Computed values

SrCaBr2 (R-3m) by HSE → lowest optical phonon frequency at Γ (imaginary shown as negative) 25.78 1/cm
Si (silicon), Fᵢ-C_Si by HSE (remark: shallow levels aren't counted) → most positive stable net charge 1 e, minimum stable charge -1 e